According to PET-OMAD-S+D3(BJ) (machine-learned potential), Cs2AuAs in No. 63 (remark: doubtful: it relaxed to a cell whose proportions differ from the given one's by over 8%) has a min. optical phonon freq. at Γ (imag. as negative) of 38.10 cm⁻¹.
According to r2SCAN+U, NaCeCu2Cl8 in No. 2 has an electron effective mass along a direction 5° from [1−10] of 7.3 m₀, an electron effective mass along a direction 23° from [110] of 10 m₀ and an electron effective mass at 16° from the c axis of 29 m₀.
At the r2SCAN+rVV10 level, cubic InP(110) with an orthorhombic YCrO3(100) overlayer shows a work per unit area to separate the interface into two free surfaces of 0.77 J/m², a minimum distance across the interface d_min of 1.67 Å and an interface dipole of 0.00 eV.
According to r²SCAN, CuAlSeS in No. 24 (remark: without LO-TO splitting) has a maximum zone-center phonon frequency (no LO-TO splitting) of 418 cm⁻¹.